Simulation summary

Within r2SCAN, YTi2Fe9 (No. 127) is found to have a total spin moment per formula unit of 18.31 μB.
YCl3 (No. 193) was studied in r²SCAN+rVV10, where its total spin moment per formula unit equals 0.00 μB.
HgTl2O (No. 160) was studied in r2SCAN, where its total spin moment per formula unit equals 0.00 μB.
V4Ge2C (Pmma) was studied in r2SCAN, where its total spin moment per formula unit equals 0.00 μB.
Within HSE06+D3, AgZnGaSe3 (No. 122) is found to have a total spin moment per formula unit of 0.00 μB.
rhombohedral Cr2S3 (R-3) was studied in PBE (remark: not the ground state), where its total spin moment per formula unit equals 6.0 μB.
Within r2SCAN, barringerite (Fe2P) is found to have a total spin moment per formula unit of 3.14 μB.
Co2MnWP2 (No. 31) was studied in WC (remark: another spin order may be lower), where its total spin moment per formula unit equals 3.40 μB.